Simulation summary

With PBEsol+DMFT, we obtain for SrRu2Pb2 in I4/mmm (on the lattice of SrRu2Ge2) a coefficient of the T-linear term in the electronic heat capacity of 6.500 mJ/(mol K²). Calculations on Ba3MgIn3 in C2/m with r2SCAN yield a distance to the convex hull of 41 meV atom⁻¹, a cohesive energy of the solid of 2.62 eV/atom, a DOS(E_F) of 0.94 per eV per atom, an unrenormalised electronic heat capacity coefficient of 15.61 mJ/(mol K²) and a calculated density of 4.86 g/cc. Calculations on Ba2InBi2 in P4/mbm, no. 127 with r2SCAN+rVV10 yield a distance to the convex hull of 95 meV atom⁻¹, a cohesive energy of the solid of 3.29 eV/atom, a DOS(E_F) of 0.41 per eV per atom, an unrenormalised electronic heat capacity coefficient of 4.80 mJ/(mol K²), a calculated density of 7.01 g/cc and a formation energy with SOC of -0.849 eV/atom. With r2SCAN, we obtain for CaCo4Zn8 in I4/mmm, no. 139 a distance to the convex hull of 29 meV atom⁻¹, a cohesive energy of the solid of 2.65 eV/atom, a DOS(E_F) of 0.30 per eV per atom, an unrenormalised electronic heat capacity coefficient of 9.1 mJ/(mol K²) and a calculated density of 7.23 g/cc. Calculations on Bi2MgSnO6 in P21/c with r2SCAN, harmonic yield a r2SCAN first phonon gap ω_top/ω_bottom (no gap = 1) of 1.05, an E_ZPE (r2SCAN) of 55.0 meV atom⁻¹ and a harmonic vibrational entropy at 298 K from r2SCAN of 241 J/(mol K). With r2SCAN, we obtain for Nb2Mn3Al in P63/mmc, no. 194 a distance to the convex hull of 0.0 meV atom⁻¹, a cohesive energy of the solid of 4.55 eV/atom, a DOS(E_F) of 0.57 per eV per atom, an unrenormalised electronic heat capacity coefficient of 7.98 mJ/(mol K²) and a calculated density of 7.07 g/cc. With r2SCAN, we obtain for ordered Ba0.25Sr0.75Ag in Im-3m, no. 229 a distance to the convex hull of 60 meV atom⁻¹, a cohesive energy of the solid of 2.59 eV/atom, a DOS(E_F) of 0.78 per eV per atom, an unrenormalised electronic heat capacity coefficient of 3.68 mJ/(mol K²) and a calculated density of 5.64 g/cc. Calculations on Zr3P in Pnma, no. 62 with r2SCAN yield a distance to the convex hull of 19 meV atom⁻¹, a cohesive energy of the solid of 6.04 eV/atom, a DOS(E_F) of 0.81 per eV per atom, an unrenormalised electronic heat capacity coefficient of 7.64 mJ/(mol K²) and a calculated density of 6.35 g/cc. Calculations on InSi2P in Pmn21 with a learned potential, harmonic, on a structure that the potential relaxed and DFT didn't yield an ω_upper/ω_lower of the lowest phonon gap (MLIP, 1 if none) of 1.05, a ZPE (MLIP) of 51.3 meV atom⁻¹ and a vibrational entropy at 298 K by a learned potential of 99.2 J/(mol K). With r2SCAN, we obtain for YGaSi in P63/mmc a distance to the convex hull of 29 meV atom⁻¹, a cohesive energy of the solid of 4.58 eV/atom, a DOS(E_F) of 0.19 per eV per atom, an unrenormalised electronic heat capacity coefficient of 1.38 mJ/(mol K²) and a calculated density of 5.28 g/cc. Calculations on HfCu8In3 in R3m, no. 160 with r2SCAN yield a distance to the convex hull of 0.0 meV atom⁻¹, a cohesive energy of the solid of 3.84 eV/atom, a DOS(E_F) of 0.24 per eV per atom, an unrenormalised electronic heat capacity coefficient of 6.7 mJ/(mol K²), a calculated density of 9.84 g/cc and a formation energy with SOC of -0.111 eV/atom. With r2SCAN, we obtain for Ag2Ga2GeO6 in C2/m a S_vib(50 K) of 22 J/(mol K), a S_vib(100 K) of 65 J/(mol K), a S_vib(200 K) of 151 J/(mol K), a S_vib(298 K) of 226 J/(mol K), a S_vib(600 K) of 389 J/(mol K) and a S_vib(1000 K) of 524 J/(mol K). With r2SCAN, we obtain for CrRh6Pd in P4/mmm, no. 123 a distance to the convex hull of 29 meV atom⁻¹, a cohesive energy of the solid of 5.08 eV/atom, a DOS(E_F) of 0.99 per eV per atom, an unrenormalised electronic heat capacity coefficient of 18.72 mJ/(mol K²) and a calculated density of 11.69 g/cc. Calculations on FeTaSe3 in Cmc21, no. 36 with r2SCAN+rVV10 yield a distance to the convex hull of 41 meV atom⁻¹, a cohesive energy of the solid of 4.95 eV/atom, a DOS(E_F) of 0.15 per eV per atom, an unrenormalised electronic heat capacity coefficient of 1.70 mJ/(mol K²), a calculated density of 7.25 g/cc and a formation energy with SOC of -0.673 eV/atom. With r2SCAN, we obtain for Pt6Zn5Ga in Immm a distance to the convex hull of 4 meV atom⁻¹, a cohesive energy of the solid of 4.33 eV/atom, a DOS(E_F) of 0.18 per eV per atom, an unrenormalised electronic heat capacity coefficient of 5.0 mJ/(mol K²), a calculated density of 15.24 g/cc and a formation energy with SOC of -0.608 eV/atom. With r2SCAN, quasi-harmonic to first order, at constant pressure, with the electrons' part, if any, we obtain for Be2SiO4 in I-42d, no. 122 a r2SCAN isobaric heat capacity at 300 K of 96.6 J/(mol K). In experiments on Be2SiO4 (phenakite, R-3), the heat capacity is 95.8 J/(mol K) (298 K).